DFT results

r2SCAN+rVV10 run on Fd-3m Co3O4(100) on P4/nmm NdSF(001) finished: ideal work of separation (W_sep) = 2.18 J/m², smallest cross-interface atomic separation = 2.25 Å, dipole-induced potential shift at the interface = 0.39 eV